Calculated properties

Within r²SCAN+U+rVV10, Cs₂FeCl₄ (space group #139) is found to have a ΔE_f of -1.89 eV per atom.

Y₄Cd₂MgZnAs₄O₄ (space group #121) was studied in r²SCAN+D3(BJ)-ATM, where its ΔE_f equals -2.04 eV per atom.